DFT results

LaZn2Al2 (P4/mmm), on the lattice of SrZn2Al2 by hybrid DFT (HSE06) -> lowest zone-center optical phonon frequency (negative if imaginary) 111.8 cm⁻¹
Rh2NdGe2 (I4/mmm), (100) facet, 4.1 Å film by DFT (r2SCAN) -> density of states N(E) averaged over approximately EF ± 0.2 eV 0.925 states/eV per atom, spin polarization near EF 53.18 %, highest spin moment of any atom 3.089 μ_B
PtCuAgIn (F-43m) by DFT (r2SCAN) -> unscreened Drude plasma frequency ħω_p 8.07 eV, lowest bulk plasmon energy 11.90 eV, plasmonic quality factor −ε1/ε2 at 633 nm 1.6, fraction of incident sunlight absorbed by an opaque specimen 23 %, luminous transmittance of a 10 nm thick film 49 %, avg. Im ε_inter for λ from 800 to 2500 nm 17
WSeS (P-6m2), H in an interstitial position by hybrid DFT (HSE06) -> E(0/1+) - E_VBM 1.12 eV, E_CBM - E(0/1+) 0.05 eV
Ga2Pt4MnMg (C2/m) by DFT (r2SCAN) -> net magnetization 0.42 T, spin polarisation at the Fermi level -9 %
PtTiSi (F-43m), -0.5% biaxial strain in the (001) plane by PBEsol+DMFT -> largest long-lived d-shell local moment in the paramagnetic state 0.000 μ_B, largest instantaneous d-shell magnetic moment 1.574 μ_B
ErCsSiS4 (P212121), at 300 K by r2SCAN+rVV10 -> cutoff frequency for 50% of the phonon heat transport in 100 nm grains 45 cm⁻¹, cutoff frequency for 90% of the phonon heat transport in 100 nm grains 151 cm⁻¹
VO(AsO4) (Pnma), (013) surface by DFT (r2SCAN) -> specific surface energy 0.61 J m-2